Computed values

triclinic copper(II) perrhenate (CuRe$_2$O$_8$) (No. 2) | r2SCAN+rVV10 | energy above the hull (EAH): 0.0 meV per atom | cohesive energy of the solid: 5.44 eV atom⁻¹ | calculated density: 5.65 g/cm³ | DFT+SOC formation energy: -1.527 eV atom⁻¹
triclinic C$_6$H$_2$ClLi$_2$N$_9$ (No. 1) | r2SCAN+rVV10 | energy above the hull (EAH): 42 meV per atom | cohesive energy of the solid: 5.27 eV atom⁻¹ | calculated density: 1.98 g/cm³
monoclinic Cl3 Hg1 K1 (No. 12) | r2SCAN+rVV10 | energy above the hull (EAH): 37 meV per atom | cohesive energy of the solid: 2.54 eV atom⁻¹ | calculated density: 4.07 g/cm³ | DFT+SOC formation energy: -1.418 eV atom⁻¹; vs measured: Cl3 Hg1 K1 (phase not stated): formation enthalpy = -671.1 kJ/mol
Cu2Al2Te3Se (C2) | r2SCAN+rVV10 | energy above the hull (EAH): 13 meV per atom | cohesive energy of the solid: 3.72 eV atom⁻¹ | calculated density: 5.23 g/cm³ | DFT+SOC formation energy: -0.461 eV atom⁻¹
K3Li2VF8 (P-3m1) | r2SCAN+U | energy above the hull (EAH): 71 meV per atom | calculated density: 2.75 g/cm³
monoclinic Cl5 Pd1 Zn1 (No. 15) | r²SCAN | energy above the hull (EAH): 40 meV per atom | cohesive energy of the solid: 2.62 eV atom⁻¹ | calculated density: 3.54 g/cm³
triclinic C$_{16}$H$_{15}$BrCl$_3$NO$_2$ (No. 2) | r2SCAN+rVV10 | energy above the hull (EAH): 257 meV per atom | cohesive energy of the solid: 4.75 eV atom⁻¹ | calculated density: 1.75 g/cm³
monoclinic Br3 N1 Pr1 Sm1 (No. 12) | r2SCAN+rVV10 (remark: 4f levels left out) | energy above the hull (EAH): 10 meV per atom | calculated density: 5.52 g/cm³